With r2SCAN+SOC, we obtain for HgRhSi2 (P4/nmm) a cell volume of 130.6 Å³ and a number of atoms in the cell of 8.
With r2SCAN+rVV10, we obtain for HgAg₂GeTe₂Se₂ (C2, no. 5) a cell volume of 453.3 Å³, a number of atoms in the cell of 16 and a volume per atom of 28.33 Å³.
With DFT-r2SCAN, we obtain for Hf3CO2 (Immm) a cell volume of 145.3 Å³ and a number of formula units Z of 2.
With DFT-PBEsol, we obtain for PtCu3Al4 (Im-3m) a cell volume of 212.4 Å³ and a number of formula units Z of 2.